DFT results

- tellurium-I: PBE volume of the conventional unit cell 103.9 Å³, number of atoms in the cell 3
- vanadium metal (V) (No. 227): r²SCAN volume of the conventional unit cell (24 atoms) 326.4 Å³
- KCaH₃ (No. 62): r²SCAN volume of the conventional unit cell (20 atoms) 350.4 Å³
- CaLa2O4 (Fd-3m): r²SCAN volume of the conventional unit cell (Z = 8) 1043 Å³
- Zr₃TiO₆Se₂ (No. 6): r²SCAN volume of the conventional unit cell 182.1 Å³, number of formula units Z 1
- TaTiSi (No. 139): HSE06 volume of the conventional unit cell (Z = 4) 185.9 Å³
- Ti₄TaC₅ (No. 87): HSE06 volume of the conventional unit cell (20 atoms) 203.9 Å³
- La₄PTeSe₂ (No. 10): MACE-MPA-0 (machine-learned potential) volume of the conventional unit cell (Z = 1) 237.0 Å³